DFT results

- Mo<sub>7</sub>Ag (P4/mmm): EAM (force field) cell volume V (Z = 1) 127.3 Å³
- Y<sub>2</sub>Ni<sub>2</sub>Ga (Immm): r²SCAN+rVV10 cell volume V (Z = 2) 181.4 Å³
- Ag<sub>2</sub>In<sub>3</sub> (P4/mbm): DFT (PBEsol) cell volume V 219.4 Å³, number of atoms in the cell 10
- BaMgPt<sub>2</sub>Al (I-4m2): HSE06 hybrid DFT cell volume V 217.6 Å³, number of formula units Z 2
- Cu<sub>3</sub>Al (Immm): r2SCAN meta-GGA cell volume V 96.63 Å³, number of atoms in the cell 8
- Y2GaSi2 (Immm): r²SCAN+D3(BJ)-ATM cell volume V 201.9 Å³, number of formula units Z 2
- dititanium carbide (Pbcn): DFT (PBEsol) cell volume V (Z = 4) 152.7 Å³
- pyrite-type nickel disulfide (Pa-3): r2SCAN meta-GGA cell volume V 184.7 Å³, number of formula units Z 4
- Sc<sub>3</sub>Ni<sub>2</sub>In<sub>4</sub> (P-6): BEEF-vdW cell volume V (9 atoms) 178.9 Å³
- cubic niobium nitride: PET-MAD-S 1.6 (machine-learned potential) cell volume V (Z = 4) 86.33 Å³
- tin(II) bromide (I4<sub>1</sub>/amd): r²SCAN+rVV10 cell volume V (Z = 4) 415.7 Å³
- Ti<sub>4</sub>BN<sub>3</sub> (Pm-3m): OFR2 cell volume V 78.39 Å³, number of formula units Z 1
- ordered HgS<sub>0.8</sub>Se<sub>0.2</sub> (R3m): Stillinger-Weber (force field) cell volume V (hexagonal axes) 770.7 Å³, number of atoms in the cell 30
- SbGa<sub>3</sub>Al<sub>2</sub>N<sub>6</sub> (Cm): PET-OMat-S (machine-learned potential) cell volume V (Z = 2) 295.5 Å³
- ordered In<sub>0.5</sub>Al<sub>0.5</sub>N (P3m1): r2SCAN meta-GGA cell volume V 51.69 Å³, number of atoms in the cell 4
- Ni<sub>2</sub>Ti<sub>3</sub>O<sub>8</sub> (C2/m): DFT (PBEsol) cell volume V (26 atoms) 266.9 Å³